First-principles data

1. barium strontium oxide BaSr₃O₄ (space group Cmmm), for T = 300 K: DFT (r2SCAN) median mean free path of heat-carrying phonons 33 nm, median group speed of heat-conducting phonon modes 2.9 km s⁻¹, median relaxation time of heat-carrying phonons 11 ps
2. Ni3RhPt12 (space group P4/mmm): r2SCAN with spin–orbit coupling magnetic polarization J (spin only) 0.38 T